First-principles data

* Bi3Se4 in R-3m: vdW-DF3-opt1 density of states within about 0.4 eV of the Fermi level 0.385 states/eV per atom
* cubic AlV15 in Pm-3m, No. 221, neutral interstitial B, 32-atom cell: DFT (LDA) density of states within about 0.4 eV of the Fermi level 1.273 states/eV per atom